Calculations on Co1 Ge1 Ti1 in No. 189 with PBEsol yield a net magnetic moment of 0.13 μB per formula unit.

Calculations on Mn3 O8 Ta2 in No. 88 with HSEsol (remark: in its own antiferromagnetic order) yield a net magnetic moment of 0.00 μB per formula unit.